Calculated properties

According to the Boltzmann equation for a metal (on r2SCAN's electron-phonon coupling, with PBEsol's spin-orbit correction), Hf3SiN (Cmcm) has an electronic mean free path ℓ at room temperature from r²SCAN, with any spin–orbit coupling correction included of 6.5 nm, an intrinsic (phonon-limited) resistivity ρ at room temperature of 31.58 μΩ-cm, an electrical resistivity of a square nanowire 8 nm wide at room temperature (r2SCAN, with any SOC correction) of 25.5 μΩ-cm, a Drude relaxation time at room temperature (r2SCAN, with any spin-orbit correction) of 13.4 fs, a ratio of worst-direction to best-direction resistivity in r2SCAN, after any SOC correction of 3.68 and an electrical resistivity due to phonon scattering at room temperature in the direction of highest conductivity (r²SCAN plus any spin-orbit coupling correction) of 17.74 μΩ-cm.
At the phonons alone in r2SCAN, at 300 K level, ZrNbAl6 (P4/mmm) shows an electronic mean free path ℓ at room temperature from r²SCAN, with any spin–orbit coupling correction included of 17.5 nm and an intrinsic (phonon-limited) resistivity ρ at room temperature of 17.80 μΩ-cm.
According to the Boltzmann equation for a metal (on r2SCAN's electron-phonon coupling, with PBEsol's spin-orbit correction), In4As3Te (I-42m) has an electronic mean free path ℓ at room temperature from r²SCAN, with any spin–orbit coupling correction included of 7.4 nm, an intrinsic (phonon-limited) resistivity ρ at room temperature of 41.94 μΩ-cm, an electrical resistivity of a square nanowire 8 nm wide at room temperature (r2SCAN, with any SOC correction) of 72.2 μΩ-cm, a Drude relaxation time at room temperature (r2SCAN, with any spin-orbit correction) of 9.5 fs, a ratio of worst-direction to best-direction resistivity in r2SCAN, after any SOC correction of 1.27 and an electrical resistivity due to phonon scattering at room temperature in the direction of highest conductivity (r²SCAN plus any spin-orbit coupling correction) of 38.99 μΩ-cm.
At the the Boltzmann equation for a metal (on r2SCAN's electron-phonon coupling, with PBEsol's spin-orbit correction) level, KBaCu2Sb2 (Pnnm) shows an electronic mean free path ℓ at room temperature from r²SCAN, with any spin–orbit coupling correction included of 17.6 nm, a ρ_ph(300 K) from r2SCAN with any SOC correction of 21.41 μΩ-cm, an electrical resistivity of a square nanowire 8 nm wide at room temperature (r2SCAN, with any SOC correction) of 26.9 μΩ-cm, a Drude relaxation time at room temperature (r2SCAN, with any spin-orbit correction) of 22.4 fs, an electrical resistivity anisotropy ratio (max/min) of 306.78 and a smallest principal value of the phonon-limited resistivity tensor at room temperature of 13.94 μΩ-cm.
At the the Boltzmann equation for a metal (on r2SCAN's electron-phonon coupling, with PBEsol's spin-orbit correction) level, BaIrIn4 (Pmma) shows an electronic mean free path ℓ at room temperature from r²SCAN, with any spin–orbit coupling correction included of 9.0 nm, a ρ_ph(300 K) from r2SCAN with any SOC correction of 36.77 μΩ-cm, an electrical resistivity of a square nanowire 8 nm wide at room temperature (r2SCAN, with any SOC correction) of 38.8 μΩ-cm, a Drude relaxation time at room temperature (r2SCAN, with any spin-orbit correction) of 13.8 fs, an electrical resistivity anisotropy ratio (max/min) of 2.20 and a smallest principal value of the phonon-limited resistivity tensor at room temperature of 23.74 μΩ-cm.
At the the Boltzmann equation for a metal (on r2SCAN's electron-phonon coupling, with PBEsol's spin-orbit correction) level, MgPt5Si (P4/mmm) shows an electronic mean free path ℓ at room temperature from r²SCAN, with any spin–orbit coupling correction included of 6.8 nm, an intrinsic (phonon-limited) resistivity ρ at room temperature of 21.45 μΩ-cm, an electrical resistivity of a square nanowire 8 nm wide at room temperature (r2SCAN, with any SOC correction) of 32.2 μΩ-cm, a Drude relaxation time at room temperature (r2SCAN, with any spin-orbit correction) of 12.1 fs, a ratio of worst-direction to best-direction resistivity in r2SCAN, after any SOC correction of 1.47 and an electrical resistivity due to phonon scattering at room temperature in the direction of highest conductivity (r²SCAN plus any spin-orbit coupling correction) of 19.18 μΩ-cm.
At the phonons alone in r2SCAN, at 300 K level, α-ZrSi (Pnma) shows an electronic mean free path ℓ at room temperature from r²SCAN, with any spin–orbit coupling correction included of 17.1 nm and a ρ_ph(300 K) from r2SCAN with any SOC correction of 19.72 μΩ-cm.